Simulation summary

With r²SCAN, we obtain for W7Mo in No. 229 a mean linear thermal expansion at 300 K of 4.3 ppm/K, a mean linear thermal expansion from 300 to 1000 K of 4.6 ppm/K, a fully quasi harmonic thermal expansion at 300 K of 4.4 ppm/K, a mean Gruneisen parameter at 300 K of 1.63, a thermal pressure at 300 K of 4.1 MPa/K and a zero point swelling of 0.17 % of volume.
With r²SCAN+rVV10 with HSE06 band edges, we obtain for CdCN2(01-12) [R-3m] contacted by Nb3B4(011) [Immm] (remark: this method failed a lab check: a barrier's change between two metals on one substrate) an electron barrier of 1.60 eV and a hole barrier of 2.00 eV.
Calculations on YbNiC2 in No. 38 with r²SCAN yield an electrons per atom (filled shells, Yb 5d) of 1.8, a band centre from the Fermi level (filled shells, Yb 5d) of -4.92 eV, an electrons per atom (filled shells, Yb 4f) of 13.6, a band centre from the Fermi level (filled shells, Yb 4f) of -0.69 eV, an electrons per atom (filled shells, Ni 3d) of 8.7 and a band centre from the Fermi level (filled shells, Ni 3d) of -2.57 eV.
Calculations on MgBePH in No. 156 with PET-OMAD-S (machine-learned potential) yield a lowest optical phonon at the zone centre (negative if imaginary) of 165.5 cm⁻¹.
Calculations on Cu4MnSe4 in No. 121 with r²SCAN (remark: metallic, and in good metals electrons carry most of the heat) yield a bulk over shear modulus of 2.62, a longitudinal sound speed of 4.15 km/s, a transverse sound speed of 2.08 km/s, a mean sound speed of 2.34 km/s, a Debye temperature of 259 K and a minimum lattice thermal conductivity of 0.64 W/(m K).
With MACE-MPA-0 (machine-learned potential), we obtain for GaAl4PSb4 in No. 160 (+3% biaxial strain in the (0001) plane) an energy relative to the unstrained cell of 16.78 meV/atom and a mean in-plane stress, positive in tension of 3.076 GPa.
With r²SCAN+rVV10 with HSE06 band edges, we obtain for Pnma SnSe(100) on R-3m RbDyO2(10-14) (remark: 4f levels left out) a valence offset (film less substrate) of 1.71 eV and a conduction offset (film less substrate) of -2.34 eV.
With r²SCAN, we obtain for Ca5Ir3O12 in No. 189 (at 600 K) (remark: metallic, and in good metals electrons carry most of the heat; the lattice part leaves out scattering by electrons, so may be too high) a lattice thermal conductivity within one 100 nm grain (a) of 1.9 W/(m K), a lattice thermal conductivity within one 100 nm grain (b) of 1.9 W/(m K) and a lattice thermal conductivity within one 100 nm grain (c) of 9.0 W/(m K).
Calculations on NaLiSr2H6 in No. 225 with r²SCAN yield a nearest neighbours (Li–H) of 1.87 Å, a nearest neighbours (Na–H) of 2.07 Å and a nearest neighbours (Sr–H) of 2.79 Å.
Calculations on CsRbSiTe3 in No. 12 with r²SCAN+rVV10 yield an electron density of states mass of 1.0 m_e, an effective density of conduction states at 300 K of 2.5e+19 per cm³, a distance to the next conduction band of 1.03 eV, a hole mass of 1.5 m_e, a hole density of states mass of 1.7 m_e and an effective density of valence states at 300 K of 5.4e+19 per cm³.
Calculations on BaSr2O in No. 227 with r²SCAN+rVV10 yield an energy above hull of 159 meV/atom, a cohesive energy of 3.61 eV/atom and a density of 3.18 g/cm³.
With r²SCAN+rVV10, we obtain for Rb6I5Cl in C2/m a mean Bader basin volume (Rb) of 30.5 Å³, a mean Bader basin volume (I) of 63.4 Å³ and a mean Bader basin volume (Cl) of 44.0 Å³.